monoclinic NbHf5C5 (No. 12) was studied in r2SCAN, where its energy above the ground-state hull equals 75 meV per atom, its cohesive energy (E_coh) equals 7.86 eV per atom, its electronic DOS g(E_F) equals 0.26 per eV per atom, its bare Sommerfeld coefficient equals 6.8 mJ/(mol K²), its ρ_calc equals 11.87 g/cm3 and its formation energy E_f calculated with spin–orbit coupling (SOC) equals -0.923 eV per atom.
triclinic V3BaO8 (No. 2) was studied in r2SCAN+U, where its S_vib(50 K) equals 25 J/(mol K), its S_vib(100 K) equals 74 J/(mol K), its S_vib(200 K) equals 172 J/(mol K), its S_vib(298 K) equals 252 J/(mol K), its S_vib(600 K) equals 427 J/(mol K) and its S_vib(1000 K) equals 571 J/(mol K).
Within PBEsol, hexagonal HfTe (No. 187) is found to have a lowest optical phonon frequency at Γ (imaginary shown as negative) of 180.9 cm-1, an orientation-averaged linear thermal expansion coefficient α_L(300 K) of 8.218 ppm/°C, a mode-averaged Grüneisen parameter at T = 300 K of 1.532, an isobaric heat capacity C_p at T = 300 K of 48.76 J/(mol K) and a S(298.15 K) of 75.44 J/(mol K).
GaCr2N MAX phase was studied in r2SCAN, where its energy above the ground-state hull equals 32 meV per atom, its cohesive energy (E_coh) equals 4.11 eV per atom, its electronic DOS g(E_F) equals 0.48 per eV per atom, its bare Sommerfeld coefficient equals 4.52 mJ/(mol K²) and its ρ_calc equals 6.70 g/cm3. Experimentally, it has a density of 6.82 g/cm³ (hexagonal, calculated from lattice parameters).
Within PBEsol+DMFT, the (11-20) surface plane of hexagonal AlAgCo2 (No. 187) (4.0 Å thick) is found to have an electronic specific-heat coefficient γ of 84.48 mJ/(mol K²).
orthorhombic Al3P2Sb (No. 44) was studied in r2SCAN, where its lowest optical phonon frequency at Γ (imaginary shown as negative) equals 95.35 cm-1, its orientation-averaged linear thermal expansion coefficient α_L(300 K) equals 3.830 ppm/°C, its mode-averaged Grüneisen parameter at T = 300 K equals 0.576, its isobaric heat capacity C_p at T = 300 K equals 128.16 J/(mol K) and its S(298.15 K) equals 145.50 J/(mol K).
Within r2SCAN, CaPd5P2 (Immm) is found to have an energy above the ground-state hull of 47 meV per atom, a cohesive energy (E_coh) of 4.39 eV per atom, an electronic DOS g(E_F) of 0.61 per eV per atom, a bare Sommerfeld coefficient of 11.52 mJ/(mol K²) and a ρ_calc of 8.01 g/cm3.
tetragonal MgCa2NSb (No. 123) was studied in r2SCAN, where its S(298.15 K) equals 142.90 J/(mol K).
Within PBEsol+DMFT, tetragonal NiPt2Y (No. 123) is found to have an electronic specific-heat coefficient γ of 18.804 mJ/(mol K²).
Within r2SCAN+rVV10, amorphous Ge49Te29Se22 (at.%) (remark: a learned potential made the glass) is found to have a phonon contribution to the entropy at 300 K of 5.17 k_B per atom and a zero-point vibrational energy of 23.3 meV per atom.
Within r2SCAN+rVV10, amorphous Si46N34C20 (mass density 2.993 g cm⁻³) (remark: a learned potential made the glass) is found to have a phonon contribution to the entropy at 300 K of 1.196 k_B per atom and a zero-point vibrational energy of 106 meV per atom.
Ag3IrI2Cl6 (C2/m) was studied in r2SCAN+rVV10, where its energy above the ground-state hull equals 30 meV per atom, its cohesive energy (E_coh) equals 2.89 eV per atom, its electronic DOS g(E_F) equals 0.70 per eV per atom, its bare Sommerfeld coefficient equals 19.7 mJ/(mol K²), its ρ_calc equals 5.51 g/cm3 and its formation energy E_f calculated with spin–orbit coupling (SOC) equals -0.568 eV per atom.